Computed values

Within r2SCAN+rVV10, WZ indium arsenide is found to have a vibrational free energy (50 K) of 26 meV/atom, a vibrational free energy (100 K) of 21 meV/atom, a vibrational free energy (200 K) of -3 meV/atom, a vibrational free energy (298 K) of -38 meV/atom, a vibrational free energy (600 K) of -187 meV/atom and a vibrational free energy (1000 K) of -445 meV/atom.
Within r2SCAN meta-GGA, LiAgO (F-43m) is found to have a lowest optical phonon at the zone centre (negative if imaginary) of 102.4 cm⁻¹.